Simulation summary

Sr7CaPt2O12 (R32), at 300 K
functional: DFT-r2SCAN
median phonon MFP for thermal transport: 30 nm
median group speed of heat-conducting phonon modes: 2.8 km s⁻¹
τ$_{median}$ of heat-conducting phonons: 8.8 ps

In3AlN4 (Cm), at 600 K
functional: DFT-r2SCAN
median phonon MFP for thermal transport: 110 nm
median group speed of heat-conducting phonon modes: 2.9 km s⁻¹
τ$_{median}$ of heat-conducting phonons: 36 ps